Simulation summary

tetragonal Ti4RuBi2 [I4/mcm, tetragonal] / r²SCAN / partial DOS of Ti 3d states at E_F per eV and Ti atom: 0.66 / partial DOS of Ru 4d states at E_F per eV and Ru atom: 0.26 / partial DOS of Bi 6s states at E_F per eV and Bi atom: 0.004 / partial DOS of Bi 6p states at E_F per eV and Bi atom: 0.083
tetragonal Mg5Zr [P4/mmm, tetragonal] / r²SCAN / partial DOS of Zr 4d states at E_F per eV and Zr atom: 1.24
orthorhombic NpPN [Cmcm, orthorhombic] / r²SCAN / partial DOS of Np 6d states at E_F per eV and Np atom: 0.086 / partial DOS of Np 5f states at E_F per eV and Np atom: 1.11 / partial DOS of P 3p states at E_F per eV and P atom: 0.16 / partial DOS of N 2p states at E_F per eV and N atom: 0.14
monoclinic LaAu11Zn [C2/m, monoclinic] / r²SCAN / partial DOS of La 5d states at E_F per eV and La atom: 0.52 / partial DOS of La 4f states at E_F per eV and La atom: 0.10 / partial DOS of Au 5d states at E_F per eV and Au atom: 0.073 / partial DOS of Zn 3d states at E_F per eV and Zn atom: 0.007
CaTaB4 [P6/mmm] / r²SCAN / partial DOS of Ca 3d states at E_F per eV and Ca atom: 0.63 / partial DOS of Ta 5d states at E_F per eV and Ta atom: 0.56 / partial DOS of B 2p states at E_F per eV and B atom: 0.12
rhombohedral Pd3PtAl3Ge [R3, rhombohedral] / r²SCAN / partial DOS of Pd 4d states at E_F per eV and Pd atom: 0.14 / partial DOS of Pt 5d states at E_F per eV and Pt atom: 0.18 / partial DOS of Al 3p states at E_F per eV and Al atom: 0.19 / partial DOS of Ge 4s states at E_F per eV and Ge atom: 0.063 / partial DOS of Ge 4p states at E_F per eV and Ge atom: 0.21
tetragonal LaAu2GeSi [I4mm, tetragonal] / r²SCAN / partial DOS of La 5d states at E_F per eV and La atom: 0.36 / partial DOS of La 4f states at E_F per eV and La atom: 0.10 / partial DOS of Au 5d states at E_F per eV and Au atom: 0.082 / partial DOS of Ge 4s states at E_F per eV and Ge atom: 0.037 / partial DOS of Ge 4p states at E_F per eV and Ge atom: 0.28 / partial DOS of Si 3p states at E_F per eV and Si atom: 0.24
Ca2CuZn [P4/mmm] / r²SCAN / partial DOS of Ca 3d states at E_F per eV and Ca atom: 0.76 / partial DOS of Cu 3d states at E_F per eV and Cu atom: 0.064 / partial DOS of Zn 3d states at E_F per eV and Zn atom: 0.007
monoclinic EuCo3O6 [C2/m, monoclinic] / r2SCAN+U / partial DOS of Eu 5d states at E_F per eV and Eu atom: 0.003 / partial DOS of Eu 4f states at E_F per eV and Eu atom: 1.33 / partial DOS of Co 3d states at E_F per eV and Co atom: 0.13 / partial DOS of O 2p states at E_F per eV and O atom: 0.074
rhombohedral Zr5Ga2C3 [R-3m, rhombohedral] / r²SCAN / partial DOS of Zr 4d states at E_F per eV and Zr atom: 0.40 / partial DOS of Ga 4s states at E_F per eV and Ga atom: 0.024 / partial DOS of Ga 4p states at E_F per eV and Ga atom: 0.19 / partial DOS of C 2p states at E_F per eV and C atom: 0.043
hexagonal Zr4BiAs2P [P-6m2, hexagonal] / r²SCAN / partial DOS of Zr 4d states at E_F per eV and Zr atom: 0.46 / partial DOS of Bi 6s states at E_F per eV and Bi atom: 0.010 / partial DOS of Bi 6p states at E_F per eV and Bi atom: 0.060 / partial DOS of As 4s states at E_F per eV and As atom: 0.001 / partial DOS of As 4p states at E_F per eV and As atom: 0.033 / partial DOS of P 3p states at E_F per eV and P atom: 0.040
CrPd12Cu6 [R-3] / r²SCAN / partial DOS of Cr 3d states at E_F per eV and Cr atom: 2.19 / partial DOS of Pd 4d states at E_F per eV and Pd atom: 1.16 / partial DOS of Cu 3d states at E_F per eV and Cu atom: 0.31
Sc8Fe2Pd [C2/m] / r²SCAN / partial DOS of Sc 3d states at E_F per eV and Sc atom: 0.64 / partial DOS of Fe 3d states at E_F per eV and Fe atom: 0.40 / partial DOS of Pd 4d states at E_F per eV and Pd atom: 0.072
orthorhombic Sc2Co2In [Cmmm, orthorhombic] / r²SCAN / partial DOS of Sc 3d states at E_F per eV and Sc atom: 0.39 / partial DOS of Co 3d states at E_F per eV and Co atom: 0.32 / partial DOS of In 5s states at E_F per eV and In atom: 0.020 / partial DOS of In 5p states at E_F per eV and In atom: 0.35
CuTe2 [Pnnm] / r2SCAN+rVV10 / partial DOS of Cu 3d states at E_F per eV and Cu atom: 0.29 / partial DOS of Te 5s states at E_F per eV and Te atom: 0.012 / partial DOS of Te 5p states at E_F per eV and Te atom: 0.56
rhombohedral SrPdGaAl [R3m, rhombohedral] / r²SCAN / partial DOS of Sr 4d states at E_F per eV and Sr atom: 0.57 / partial DOS of Pd 4d states at E_F per eV and Pd atom: 0.26 / partial DOS of Ga 4s states at E_F per eV and Ga atom: 0.041 / partial DOS of Ga 4p states at E_F per eV and Ga atom: 0.53 / partial DOS of Al 3p states at E_F per eV and Al atom: 0.52
hexagonal Y3Mg3PdCuAu [P-6, hexagonal] / r²SCAN / partial DOS of Y 4d states at E_F per eV and Y atom: 1.23 / partial DOS of Pd 4d states at E_F per eV and Pd atom: 0.12 / partial DOS of Cu 3d states at E_F per eV and Cu atom: 0.082 / partial DOS of Au 5d states at E_F per eV and Au atom: 0.067
orthorhombic MgAg6Zn6 [Immm, orthorhombic] / r²SCAN / partial DOS of Ag 4d states at E_F per eV and Ag atom: 0.034 / partial DOS of Zn 3d states at E_F per eV and Zn atom: 0.005
tetragonal CaRuRhSi2 [I-4m2, tetragonal] / r²SCAN / partial DOS of Ca 3d states at E_F per eV and Ca atom: 0.44 / partial DOS of Ru 4d states at E_F per eV and Ru atom: 0.69 / partial DOS of Rh 4d states at E_F per eV and Rh atom: 0.29 / partial DOS of Si 3p states at E_F per eV and Si atom: 0.27
tetragonal Sr4Ag2O [I4/mmm, tetragonal] / r²SCAN / partial DOS of Sr 4d states at E_F per eV and Sr atom: 0.39 / partial DOS of Ag 4d states at E_F per eV and Ag atom: 0.015 / partial DOS of O 2p states at E_F per eV and O atom: 0.034
hexagonal Mg3Pd3AgZn2 [P-62m, hexagonal] / r²SCAN / partial DOS of Pd 4d states at E_F per eV and Pd atom: 0.16 / partial DOS of Ag 4d states at E_F per eV and Ag atom: 0.042 / partial DOS of Zn 3d states at E_F per eV and Zn atom: 0.005
orthorhombic LaPdAl [Pnma, orthorhombic] / r²SCAN / partial DOS of La 5d states at E_F per eV and La atom: 0.43 / partial DOS of La 4f states at E_F per eV and La atom: 0.052 / partial DOS of Pd 4d states at E_F per eV and Pd atom: 0.078 / partial DOS of Al 3p states at E_F per eV and Al atom: 0.23
CaMg2Ni9 [R-3m] / r²SCAN / partial DOS of Ca 3d states at E_F per eV and Ca atom: 0.19 / partial DOS of Ni 3d states at E_F per eV and Ni atom: 0.81
Ti7NbN8 [Fm-3m] / r²SCAN / partial DOS of Ti 3d states at E_F per eV and Ti atom: 0.67 / partial DOS of Nb 4d states at E_F per eV and Nb atom: 0.62 / partial DOS of N 2p states at E_F per eV and N atom: 0.11
orthorhombic Ti3Nb2Pt [Cmmm, orthorhombic] / r²SCAN / partial DOS of Ti 3d states at E_F per eV and Ti atom: 1.08 / partial DOS of Nb 4d states at E_F per eV and Nb atom: 1.01 / partial DOS of Pt 5d states at E_F per eV and Pt atom: 0.18
orthorhombic CoPd2Al2 [Cmmm, orthorhombic] / r²SCAN / partial DOS of Co 3d states at E_F per eV and Co atom: 0.34 / partial DOS of Pd 4d states at E_F per eV and Pd atom: 0.19 / partial DOS of Al 3p states at E_F per eV and Al atom: 0.17
trigonal RhIr2 [P-3m1, trigonal] / r²SCAN / partial DOS of Rh 4d states at E_F per eV and Rh atom: 1.02 / partial DOS of Ir 5d states at E_F per eV and Ir atom: 0.80
Ba3InBi3 [Pnma] / r2SCAN+rVV10 / partial DOS of Ba 5d states at E_F per eV and Ba atom: 0.003 / partial DOS of In 5s states at E_F per eV and In atom: 0.007 / partial DOS of In 5p states at E_F per eV and In atom: 0.003 / partial DOS of Bi 6s states at E_F per eV and Bi atom: 0.00 / partial DOS of Bi 6p states at E_F per eV and Bi atom: 0.015
triclinic NiSi3P2 [P1, triclinic] / r²SCAN / partial DOS of Ni 3d states at E_F per eV and Ni atom: 0.035 / partial DOS of Si 3p states at E_F per eV and Si atom: 0.022 / partial DOS of P 3p states at E_F per eV and P atom: 0.025
hexagonal Co3Ga [P63/mmc, hexagonal] / r²SCAN / partial DOS of Co 3d states at E_F per eV and Co atom: 1.41 / partial DOS of Ga 4s states at E_F per eV and Ga atom: 0.045 / partial DOS of Ga 4p states at E_F per eV and Ga atom: 0.24
tetragonal Fe5B2P [I4/mcm, tetragonal] / r²SCAN / partial DOS of Fe 3d states at E_F per eV and Fe atom: 0.76 / partial DOS of B 2p states at E_F per eV and B atom: 0.16 / partial DOS of P 3p states at E_F per eV and P atom: 0.19
monoclinic Pd2AgAl8 [C2/m, monoclinic] / r²SCAN / partial DOS of Pd 4d states at E_F per eV and Pd atom: 0.096 / partial DOS of Ag 4d states at E_F per eV and Ag atom: 0.061 / partial DOS of Al 3p states at E_F per eV and Al atom: 0.16